Simulation summary

crystal	space group	system	method	remark	result
Sr4IrO6	R-3c	-	r2SCAN (on a learned potential's structures, which DFT didn't relax again where its forces were small, with any size correction from that potential's own relaxations)	here with no correction for the supercell's size	V_O hopping barrier E_mig for the easiest percolating pathway 1.14 eV
LuVO3	Pnma	(001) surface, 5.1 Å film	DFT (PBEsol)	-	work function φ 3.36 eV
SrAu3	Pnma, No. 62	-	DFT (r2SCAN)	-	L* (CIELAB colour) 77; CIE a* 4; CIELAB b* 7; C*_ab 8
BaMg2Ge2	P4/nmm, No. 129	-	DFT (r2SCAN)	-	interband ε_2 averaged over 800–2500 nm 8.4
Hf2Ni5P3	Cmc2_1, No. 36	-	DFT (r2SCAN)	-	density of states at the Fermi level with spin-orbit coupling 0.40 per eV per atom; spin-orbit-corrected cohesive energy E_coh 5.34 eV/atom
Sc2Ga3N5	Imm2	-	HSE06+BSE	-	E_B of the lowest-lying direct exciton 0.256 eV; index of refraction at 589 nm (excitons included) 2.509
KNaSr3Ir8Si8	Cmmm	-	r2SCAN+rVV10	-	ρ 8.86 g cm⁻³; energy relative to the most stable decomposition products 22 meV per atom; cohesive energy 5.91 eV/atom; DOS at E_F 0.29 per eV per atom
Pt3Ni2Cu	P4/mmm, No. 123	-	PBEsol+SOC	-	density of states within about 0.2 eV of the Fermi energy 1.360 states/eV per atom; maximum local spin moment 0.580 μ_B; max. abs. orbital moment on a single atom 0.067 μ_B
Hf7ZrO16	P1	electrons	r2SCAN+SOC	-	maximum power factor per unit relaxation time (PF/τ) at 300 K 9.4 ×10¹⁰ W/(m K² s); maximum power factor per unit relaxation time (PF/τ) at 600 K 14 ×10¹⁰ W/(m K² s); maximum power factor per unit relaxation time (PF/τ) at 900 K 15 ×10¹⁰ W/(m K² s)
Ag2CdSiSe2S2	Fmm2, No. 42	-	DFT (r2SCAN)	-	bulk-to-shear modulus ratio 3.74; longitudinal acoustic velocity 3.97 km s⁻¹; transverse speed of sound 1.76 km s⁻¹; Debye velocity 1.99 km s⁻¹; Debye temperature T_D 206 K; theoretical minimum κ_L 0.50 W/(m·K)
4H-silicon carbide	P6_3mc, No. 186	Ge-for-C substitution (GeC), 2b position, fractional coordinates 1/3, 2/3, 0.44	r2SCAN with HSE06 band edges	further charges may be stable	luminescence band width at 300 K for capture of an electron by the defect with charge +1 0.38 eV
ErMn12	I-4m2, No. 119	-	DFT (r2SCAN)	-	unscreened free-carrier plasma energy ħω_p 1.25 eV; minimum principal-axis bare plasma energy ħω_p,min 0.86 eV; lowest plasmon frequency 13.38 eV; α_s (opaque sample) 47 %; visible light transmittance of a 10 nm film 28 %; width of the hyperbolic frequency range 0.00 eV